First-principles data

- ZrS3 homobilayer: r2SCAN+rVV10 (remark: this method failed a lab check: work of separation) work of separation 0.321 J/m^2
- LaSF (001) on KDyS2 (0001): r2SCAN+rVV10 work of separation 0.253 J/m^2, shortest film–substrate distance 3.21 Å, dipole-induced potential shift at the interface 2.19 eV
- MgAl2C2 (0001) on Sb2Te3 (0001): r2SCAN+rVV10 work of separation 0.47 J/m^2, shortest film–substrate distance 2.90 Å
- MoSe2 (0001) on InP (111)A, fit 3: r2SCAN+rVV10 work of separation 0.377 J/m^2, shortest film–substrate distance 3.24 Å, dipole-induced potential shift at the interface -0.166 eV
- ZrNi3 (0001) on Y2Si2O7 (010): r2SCAN+rVV10 (remark: this method failed a lab check: work of separation) work of separation 1.46 J/m^2
- TaS2 (0001) on PdGa (111): r2SCAN+rVV10 work of separation 1.39 J/m^2, shortest film–substrate distance 2.51 Å, contact potential V_c 1.49 eV
- Pt (111) on anatase-structured TiO2 (001): r2SCAN+rVV10 (remark: this method failed a lab check: a work of adhesion's change between two substrates) work of separation 1.24 J/m^2, work of adhesion (capped at twice the metal surface energy) 1.24 J/m^2, equilibrium wetting angle θ_eq 114 °
- Fm-3m CsF(100) on F-43m InAs(100): r2SCAN+rVV10 work of separation 0.518 J/m^2, shortest film–substrate distance 2.25 Å, dipole-induced potential shift at the interface -2.06 eV